Computed values

Calculations on Ti3CO (space group R3m, rhombohedral) with r2SCAN yield a unit-cell volume (hexagonal axes) of 172.2 Å³ and a number of formula units Z of 3.
With r2SCAN+U, we obtain for FeSnB2O6 (space group R-3, rhombohedral) a unit-cell volume (hexagonal axes, 30 atoms) of 296.1 Å³.
With r2SCAN+rVV10, we obtain for ThI2F2 (space group R-3m) a unit-cell volume (hexagonal axes, 15 atoms) of 441.8 Å³ and a volume per atom of 29.45 Å³.
With rVV10, we obtain for AsPS3 (space group Pc, monoclinic) a unit-cell volume of 470.4 Å³ and a number of formula units Z of 4.
Calculations on SnAl2Fe3 (space group P-3m1, trigonal) with LDA yield a unit-cell volume (Z = 1) of 73.37 Å³.
With r2SCAN, we obtain for LaSeF (space group P6_3/mmc, hexagonal) a unit-cell volume (6 atoms) of 127.4 Å³.
Calculations on α-BeO with PET-OMat-S (machine-learned potential) yield a unit-cell volume of 28.25 Å³, a number of atoms in the cell of 4 and a volume per atom of 7.063 Å³.
With WC, we obtain for chalcopyrite SnCdSb2 a unit-cell volume of 557.7 Å³ and a number of atoms in the cell of 16.
Calculations on B2 NiTi with TPSS yield a unit-cell volume (2 atoms) of 26.44 Å³.
Calculations on Hf2ZrBa3O9 (space group P4/mmm, tetragonal) with SevenNet-l3i5 (machine-learned potential) yield a unit-cell volume (Z = 1) of 225.6 Å³ and a volume per atom of 15.04 Å³.
Calculations on CoS2 (space group Pa-3, cubic) with r2SCAN yield a unit-cell volume (12 atoms) of 168.8 Å³.
Calculations on ZnSnPbSe3 (space group P3m1, trigonal) with rev-vdW-DF2 yield a unit-cell volume (Z = 1) of 150.2 Å³.
Calculations on MnO (space group P63/mmc) with r2SCAN+U yield a unit-cell volume (Z = 2) of 50.80 Å³.
Calculations on YCrO3 (space group Pnma) with PBE (remark: not the ground state) yield a unit-cell volume (20 atoms) of 222.9 Å³ and a volume per atom of 11.15 Å³.
With r2SCAN+D3(BJ), we obtain for ScHBr2 (space group P6_3/mmc, hexagonal) a unit-cell volume of 154.2 Å³, a number of formula units Z of 2 and a volume per atom of 19.28 Å³.
Calculations on KPtSi (space group P63/mmc) with r2SCAN yield a unit-cell volume of 152.7 Å³, a number of formula units Z of 2 and a volume per atom of 25.45 Å³.
With HSE06, we obtain for Tl3Ag3Te4Se2 (space group C2/m, monoclinic) a unit-cell volume of 637.2 Å³ and a number of atoms in the cell of 24.
With r2SCAN, we obtain for FeCuSe2 (space group P-42m, tetragonal) a unit-cell volume (8 atoms) of 171.7 Å³.
Calculations on Ti2Co3Pt3 (space group Pmmm) with r2SCAN yield a unit-cell volume of 107.7 Å³ and a number of formula units Z of 1.
Calculations on NaScS2 (space group R-3m) with r2SCAN yield a unit-cell volume (hexagonal axes) of 241.2 Å³, a number of formula units Z of 3 and a volume per atom of 20.10 Å³.
With HSE06, we obtain for Ta2HgSrO7 (space group Imma, orthorhombic) a unit-cell volume (44 atoms) of 587.8 Å³.
Calculations on cubic BaF2 with PBEsol yield a unit-cell volume of 234.2 Å³ and a number of atoms in the cell of 12.
Calculations on WTiGe (space group R3m, rhombohedral) with PW91 yield a unit-cell volume (hexagonal axes) of 146.2 Å³ and a number of atoms in the cell of 9.
With r2SCAN+rVV10, we obtain for Be4Te3Se (space group I-42m) a unit-cell volume of 335.8 Å³ and a number of formula units Z of 2.
Calculations on RuLuNaH6 (space group F-43m, cubic) with TM yield a unit-cell volume (Z = 4) of 316.9 Å³ and a volume per atom of 8.803 Å³.
With HSEsol, we obtain for Sb4B2O9 (space group P2_1, monoclinic) a unit-cell volume (Z = 2) of 601.8 Å³.
Calculations on TaNb2Mn (space group Immm) with TM yield a unit-cell volume (8 atoms) of 127.8 Å³.
With LDA, we obtain for YLa2Al (space group P4mm, tetragonal) (remark: doubtful: it relaxed to a cell whose proportions differ from the given one's by over 8%) a unit-cell volume (4 atoms) of 110.2 Å³ and a volume per atom of 27.55 Å³.
Calculations on Ge3Sn2Se2Te3 (space group C2/m, monoclinic) with HISS yield a unit-cell volume of 542.3 Å³ and a number of formula units Z of 2.
Calculations on α′-InAg3 with PBEsol yield a unit-cell volume of 70.85 Å³ and a number of formula units Z of 1.
With r2SCAN, we obtain for Ni7Ba3C2 (space group R-3m, rhombohedral) a unit-cell volume (hexagonal axes, 36 atoms) of 553.7 Å³ and a volume per atom of 15.38 Å³.
Calculations on AlAg6Co5 (space group P3m1, trigonal) with PBE yield a unit-cell volume (Z = 1) of 178.7 Å³.